Task: estimate the LDA result for Ag₂CuW [P4/mmm, #123].
Answer: D(E) averaged from about 0.2 eV below to about 0.2 eV above EF 0.562 states/eV per atom